Computed values

* Y2Cu3GaAl4 [P-4m2]: r2SCAN meta-GGA real dielectric function ε1(633 nm) 2.2, imaginary part of the dielectric function at 633 nm 14
* Ag8Au3 [C2/m]: r2SCAN meta-GGA perceptual lightness L* 97, color coordinate a* -7, CIELAB b* (+ yellow, − blue) 16, CIE 1976 a,b chroma 18
* Ba2SrLaZr2Ti2N8 [P4mm]: r2SCAN+rVV10 V/N 16 Å^3/atom
* CaFeGe₂O₆ [C2/c]: r2SCAN+U V/N 12 Å^3/atom
* Zn₅Se₄S [R3m], (112̄3) facet: r2SCAN+rVV10 surface formation energy 0.7 J m⁻²
* Y₃Co₄Al₁₂ [P6₃/mmc]: r2SCAN meta-GGA modulus of rigidity 97.6 GPa, elastic modulus (E) 231 GPa, Poisson's ratio σ 0.18, density ρ 4.64 g/cm³, bulk modulus 121 GPa, universal anisotropy index (5G_V/GR + KV/KR − 6) 0.01
* Sr₂MgZn₃Si₄ [P4̄m2]: r2SCAN meta-GGA shortest Zn–Si bond length 2.46 angstrom, shortest Mg–Si bond length 2.64 angstrom, shortest Sr–Zn bond length 3.28 angstrom
* BaCu₂Te₂ [Pnma]: r2SCAN meta-GGA one-dimensional √⟨u²⟩ for Cu at 0 K 5.5 pm, one-dimensional √⟨u²⟩ for Cu at room temperature 13.9 pm, one-dimensional √⟨u²⟩ for Te at 0 K 3.9 pm, one-dimensional √⟨u²⟩ for Te at room temperature 10.1 pm, one-dimensional √⟨u²⟩ for Ba at 0 K 4.1 pm, one-dimensional √⟨u²⟩ for Ba at room temperature 10.7 pm